protoenstatite (magnesium metasilicate) | G₀W₀@r²SCAN | calculated excess of the least direct gap over the band gap by G0W0, before the exciton: 0.00 eV